Simulation summary

## MoTeSe (space group P63mc)
r²SCAN+rVV10 results
net magnetic moment: 0.00 μB per atom

## hexagonal InTi₄N₃ (space group P6₃/mmc, hexagonal)
r²SCAN results
net magnetic moment: 0.00 μB per atom

## tetragonal Sc₂MnIr₅B₂ (space group P4/mbm, tetragonal)
r²SCAN results
net magnetic moment: 0.00 μB per atom
measured: saturation moment per atom = 0.12 μB (approximate)

## triclinic FeS₆F₂ (space group P1̄, triclinic)
r²SCAN+rVV10 results
net magnetic moment: 0.00 μB per atom

## orthorhombic BaLu₂Te₄ (space group Pnma, orthorhombic)
r²SCAN+rVV10 results
net magnetic moment: 0.00 μB per atom

## cubic U₆Fe₁₆Si₇ (space group Fm3̄m, cubic)
r²SCAN results
net magnetic moment: 0.70 μB per atom

## monoclinic NaReSiO₆ (space group C2/c, monoclinic)
r²SCAN results
net magnetic moment: 0.00 μB per atom

## orthorhombic La₂MnSnSe₅ (space group Cmc2₁, orthorhombic)
r²SCAN+rVV10 results
net magnetic moment: 0.00 μB per atom

## WTe2 (space group Pmn21)
r²SCAN+D3 results
net magnetic moment: 0.00 μB per atom

## Ti7WN8 (space group P-43m)
r²SCAN results
net magnetic moment: 0.00 μB per atom

## orthorhombic NiRh₂S₄ (space group Imma, orthorhombic)
r²SCAN results
net magnetic moment: 0.00 μB per atom

## monoclinic Na₃TlPu₂Se₆ (space group C2/m, monoclinic)
r²SCAN+rVV10 results
net magnetic moment: 0.00 μB per atom

## FeCl₂, 2D sheet, parallel-stacked bilayer, Cl on top of Cl
LDA results
net magnetic moment: 1.33 μB per atom

## hexagonal MnV₃S₈ (space group P6₃mc, hexagonal)
r²SCAN results
net magnetic moment: 0.50 μB per atom

## LaAgCu2F8 (space group I-4)
r²SCAN results
net magnetic moment: 0.17 μB per atom

## zircon-type TmVO₄, (100)-oriented surface, d_slab = 3.5 Å
HSE results
net magnetic moment: 0.33 μB per atom

## trigonal Ba₃GaPu₂O₉ (space group P3̄m1, trigonal)
r²SCAN results
net magnetic moment: 0.47 μB per atom

## orthorhombic Rb₂NaFeBr₆ (space group Immm, orthorhombic), 120° spiral spin structure
HSE results
net magnetic moment: 0.00 μB per atom

## Cu3NiO6 (space group R-3)
r²SCAN+U results
net magnetic moment: 0.00 μB per atom

## rhombohedral CoGa₂Se₃ (space group R3̄m, rhombohedral)
r²SCAN+rVV10 results
net magnetic moment: 0.00 μB per atom

## CsHf6Si10Te2 (space group P-4m2)
r²SCAN+rVV10 results
net magnetic moment: 0.00 μB per atom

## tetragonal MnCo₂Ga₄ (space group P4/mmm, tetragonal)
r²SCAN results
net magnetic moment: 0.00 μB per atom

## Yb2GaAsO6 (space group C2/m)
r²SCAN results
net magnetic moment: 0.00 μB per atom

## FePtPdCu (space group F222)
HSE results
net magnetic moment: 1.06 μB per atom